Computed values

compound; symmetry; system; functional; longest distance from Cl to its first shell of neighbours [Å]; change in volume [%]
C10H22Cl4Se2Sn; C2/c; at 2 GPa; HSE06+D3; 3.213; -13.66